Simulation summary

Crystal & Symmetry & Functional & Remark & net magnetisation per formula unit [μB] \\
\hline
YPt2Si2 & P4/nmm & DFT-r2SCAN & - & 0.00 \\
Pd2NiAl & Fmmm & DFT-r2SCAN & - & 0.00 \\
CuAu-I-type MnPd & - & r2SCAN+SOC & - & 0.00 \\
MnPdAu & Imm2, no. 44 & DFT-r2SCAN & - & 0.00 \\
Mn2CoPtNi12 & I4/mmm & DFT-PBE & another spin order may be lower & 16.20 \\
Na2YO2F & P-3m1, no. 164 & DFT-r2SCAN & - & 0.00 \\
KCdZn2(BO3)2F & P-31c, no. 163 & DFT-r2SCAN & - & 0.00 \\
double perovskite NaBa2IO6 & - & r2SCAN+rVV10 & - & 0.00 \\
rocksalt thorium mononitride & - & r2SCAN+rVV10 & - & 0.00 \\
LuCuO2 & R-3m & DFT-r2SCAN & - & 0.00 \\
Cu2CdSnS4 & I-4 & r2SCAN+rVV10 & - & 0.00 \\
K3Ca(BO3)2 & C2/m, no. 12 & DFT-r2SCAN & - & 1.00 \\
calcium indium sulfide & I-4, no. 82 & DFT-r2SCAN & - & 0.00 \\
YbPt2AuB & P4mm, no. 99 & DFT-r2SCAN & the magnetic order is undecided & 0.00 \\
Fe(BF4)F & C2/c, no. 15 & r2SCAN+U & - & 0.00 \\
Cr2Fe4AlGa & P-4m2, no. 115 & TPSS & another spin order may be lower & 13.33 \\
Mn5CoSi6 & Immm & DFT-r2SCAN & not the ground state & 10.53 \\
Ag3SCl & R32, no. 155 & DFT-r2SCAN & - & 0.00 \\
Rb2Cr2Sb2O7 & C2/m & PBE+U & - & 0.00 \\
AgNiIrF6 & P-31c & r2SCAN+U & - & 0.00 \\
CuAlHfSe4 & I-4, no. 82 & DFT-r2SCAN & - & 0.00 \\
barium monosilicide & Cmcm, no. 63 & DFT-r2SCAN & - & 0.00 \\
γ-molybdenum monocarbide & P-6m2, no. 187 & DFT-r2SCAN & - & 0.00 \\
AgFeHf2F11 & C2/m, no. 12 & DFT-r2SCAN & another spin order may be lower & 4.00 \\